[r²SCAN+rVV10] Rb2KYBr6 (space group P21/c): E_above_hull = 9 meV per atom, cohesive energy (E_coh) = 3.67 eV atom⁻¹, calculated density = 3.54 g cm⁻³
[DFT (PBEsol)] Sr4TeSe3 (space group R-3m), on the lattice of Ba4TeSe3 (remark: without LO-TO splitting): top zone-centre optical mode = 154 cm^-1
[PET-OMat-S (machine-learned potential)] Ni5GeAl (space group P4/mmm): single-crystal elastic constant C44 = 96.05 GPa, isotropic Poisson ratio (VRH) = 0.355, aggregate compressional wave velocity VP = 5.348 km s⁻¹, transverse acoustic velocity vT in polycrystalline form = 2.536 km s⁻¹, elastic Debye temperature θD = 367.8 K
[DFT (r2SCAN)] scandium aluminate perovskite (space group Pnma): r2SCAN phonon thermal conductivity in the a direction at 300 K from Boltzmann transport theory = 13.12 W m⁻¹ K⁻¹, lattice thermal conductivity along the b axis at 300 K (BTE, r2SCAN) = 11.95 W m⁻¹ K⁻¹, κL,c(300 K) from DFT (r2SCAN) + phonon BTE = 11.32 W m⁻¹ K⁻¹, thermal-conductivity-weighted median phonon mean free path at 300 K from r2SCAN BTE calculations = 42.7 nm, r2SCAN-BTE orientationally averaged lattice thermal conductivity at 300 K in the isotopically pure limit = 12.16 W m⁻¹ K⁻¹, Γ_4ph/Γ_total of heat-carrying phonons at 300 K (r2SCAN, BTE) = 7.0 %
[DFT (r2SCAN)] MnFe2Co (space group I4/mmm): average interband ε₂ between 800 and 2500 nm = 25
[PET-OMAD-S+D3(BJ) (machine-learned potential)] AgHg2GaTe4 (space group I-42m), -2.4% biaxial strain in the (001) plane: average volume per atom = 30.6 A^3/atom
[DFT (r2SCAN)] Ba2Pd2Ag (space group Immm): interband ε2 at 0.5 eV = 20, interband ε2 at 0.75 eV = 27, interband ε2 at 1 eV = 22, interband ε2 at 1.25 eV = 13, interband ε2 at 1.5 eV = 11, interband ε2 at 2 eV = 13
[r²SCAN+rVV10] C18H14FNO3S (space group P-1): zz component of the N electric-field-gradient tensor in its principal axis system = -10.1 ×10²¹ V/m², asymmetry parameter of the electric field gradient at N = 0.34, magnitude of the N quadrupole coupling constant = 4.99 MHz, highest nuclear quadrupole resonance frequency of nitrogen = 4.17 MHz, zz component of the S electric-field-gradient tensor in its principal axis system = 3.50 ×10²¹ V/m², asymmetry parameter of the electric field gradient at S = 0.42
[r²SCAN+rVV10] Ti2F13 (space group P-1): Ti 3d partial density of states at the Fermi level per eV per Ti atom = 0.014, F 2p partial density of states at the Fermi level per eV per F atom = 0.60
[DFT (r2SCAN)] NdGeH (space group Cmcm): bulk elastic modulus = 78 GPa
[DFT (r2SCAN)] Nb2MoRh (space group P4/mmm): bulk elastic modulus = 230 GPa
[DFT (r2SCAN)] InAl5AsSb5 (space group P3m1): average volume per atom = 29.3 A^3/atom
[r²SCAN with spin–orbit coupling] Ba(BF4)(PF6) (space group P-62m), p-type carriers (remark: The holes are so heavy that they may hop rather than move in bands, which the calculation assumes): thermoelectric power (TEP) at 900 K with doping of 1e+18 per cubic centimetre = 891 μV/K, thermoelectric power (TEP) at 900 K with doping of 1e+19 per cubic centimetre = 692 μV/K, thermoelectric power (TEP) at 900 K with doping of 1e+20 per cubic centimetre = 494 μV/K, thermoelectric power (TEP) at 900 K with doping of 1e+21 per cubic centimetre = 296 μV/K
[r²SCAN+D3(BJ)-ATM] BeCd4Se5 (space group I-4), Se-site P (P(Se)) (next to 4 Cd), 1 in 15 (remark: doubtful: the moment doesn't fit the electron count, so bands are partly filled on this k-mesh): M_tot per cell = 0.778 μ_B, maximum atom-resolved spin moment = 0.186 μ_B
[DFT (r2SCAN)] AuCrGeS3 (space group Cmcm): germanium 4p occupation number per atom = 2.0, sulfur 3p occupation number per atom = 4.6, band center ε_3p − E_VBM of occupied S states = -3.56 eV
[DFT (r2SCAN)] amorphous Ga52Zn48 oxide (remark: a learned potential made the glass): dielectric constant κ (static) = 11.886
[hybrid DFT (HSE06)] TiSnSe4 (space group P2/m): computed E_gap = 0.00 eV
[DFT (r2SCAN)] Zr6SiAs2 (space group P-62m): CIELAB lightness L* = 82, CIELAB a* = -3, yellowness (b*) = 23, metric chroma C*ab = 24
[r²SCAN+rVV10] Rb2ScPuS4 (space group P2/m): net magnetization = 0.00 Bohr magnetons per atom
[r²SCAN+U] GaAlVF6 (space group P312), at 300 K: lattice thermal conductivity (kL) = 1.4 W m⁻¹ K⁻¹, isotopically pure lattice thermal conductivity = 1.4 W m⁻¹ K⁻¹, phonon thermal conductivity κph in grains of size 100 nm = 1.4 W m⁻¹ K⁻¹, lattice thermal diffusivity αL = 0.62 mm²/s, CV = 2.32 MJ/(m³ K), heat-capacity-weighted mean anharmonic linewidth relative to frequency (%) = 4.1
[r²SCAN+rVV10 with HSE06 band edges] Sr3As4 (space group Fdd2), As-site O (O(As)), site 16b at 0.09 0.33 0.48 (remark: further charges may be stable): (+1/-1) CTL above the VBM = 0.40 eV, (+1/-1) CTL below the CBM = 0.75 eV
[r²SCAN+rVV10] NbTe5 (space group Cmcm): Nb 4d partial density of states at the Fermi level per eV per Nb atom = 0.82, Te 5s partial density of states at the Fermi level per eV per Te atom = 0.011, Te 5p partial density of states at the Fermi level per eV per Te atom = 0.28
[DFT (r2SCAN)] La3Fe2In3 (space group C2/m): relative change in magnetic moment per unit volumetric strain, (dM/M)/(dV/V) = 0.99, bulk modulus under hydrostatic loading = 50.3 GPa
[rSCAN] AuCd-type NbPt: density of electronic states g(E) within roughly 0.2 eV on either side of the Fermi level = 0.808 states/eV per atom, average Fermi velocity = 4.391 10⁵ m/s